Hf-Fe-Cu compound Hf4FeCu3 (Pmmm, orthorhombic)
functional: r²SCAN
remark: doubtful: it includes the strain energy of another functional's geometry
E_form: -0.10 eV/atom

aluminum hafnium niobium oxide (AlHfNbO6) (P-31c, trigonal)
functional: HSE06+BSE
binding energy of the first direct exciton: 0.801 eV
index of refraction at 589 nm (excitons included): 2.304

ordered CaHf0.5Zr0.5O3 (P21/c, monoclinic), absolute temperature 600 K
functional: r²SCAN
lattice contribution to the thermal conductivity: 2.5 W/(m K)
phonon thermal conductivity of the isotopically pure crystal: 2.5 W/(m K)
lattice thermal conductivity κL for 100 nm grains: 2.2 W/(m K)
lattice thermal diffusivity αL: 0.82 mm²/s
heat capacity at constant volume (Cv): 3.04 MJ/(m³ K)
heat-capacity-weighted phonon–phonon linewidth in per cent of frequency: 6.1

Lu-Fe-Co compound LuFeCo (Imma, orthorhombic)
functional: r²SCAN
current spin polarization (I_maj − I_min)/(I_maj + I_min): 28 %
lowest plasma frequency ωp along any direction: 3.55 eV
highest Drude plasma frequency along any direction: 4.07 eV
resistivity–mean free path product: 16.1 10⁻¹⁶ Ω m²
resistivity–mean free path product along the most favorable axis: 12.8 10⁻¹⁶ Ω m²
worst-axis ρλ product: 18.7 10⁻¹⁶ Ω m²

Y2CuAgSe4 (Pm), +1.2% biaxial strain in the (001) plane
functional: GGA-PBEsol
hole effective mass mh* harmonically averaged over directions: 0.372 m_e
strain energy per atom: 2.170 meV atom⁻¹
average in-plane stress (σxx + σyy)/2 (tensile > 0): 1.263 GPa

ordered Sr0.5Ca1.5N2H (P1, triclinic)
functional: r²SCAN
mass per unit volume: 2.845 g cm⁻³
mean distance to the closest neighbouring atom: 1.917 Å
a: 4.123 Å
b lattice parameter: 6.253 Å
unit-cell edge length c: 6.545 Å
average distance d_avg from Sr to the 7 nearest atoms: 2.575 Å

Cl2HK3O6PtS2 (Cmc21, orthorhombic)
functional: r²SCAN
energy above the convex hull: 46 meV atom⁻¹
E_coh: 4.02 eV/atom
mass per unit volume: 3.26 g cm⁻³
formation energy per atom including spin-orbit coupling: -1.610 eV/atom

PSnTi2 (P63/mmc, hexagonal)
functional: vdW-DF2
E_form: -0.62 eV/atom

BiAsTeSe2 (R3m), at 300 K
functional: r2SCAN+rVV10
cubic anharmonic force as a percentage of the harmonic force at classical thermal displacements: 19
% of heat-carrying phonon scattering from 4ph processes: 8
coherence contribution to lattice thermal conductivity in percent: 15

vanadium nickel silicide (V3Ni4Si4) (Immm, orthorhombic)
functional: r²SCAN
bulk modulus: 174 GPa

FH2K3 (Immm, orthorhombic), under an applied pressure of 1.5 GPa
functional: GGA-PBEsol
remark: without LO-TO splitting
top zone-centre optical mode: 741 cm⁻¹

lithium oxide (Li2O2) (P-6m2, hexagonal), holes
functional: r2SCAN + SOC
thermoelectric power (TEP) at 900 K with doping of 1e+18 per cubic centimetre: 837 uV/K
thermoelectric power (TEP) at 900 K with doping of 1e+19 per cubic centimetre: 639 uV/K
thermoelectric power (TEP) at 900 K with doping of 1e+20 per cubic centimetre: 441 uV/K
thermoelectric power (TEP) at 900 K with doping of 1e+21 per cubic centimetre: 249 uV/K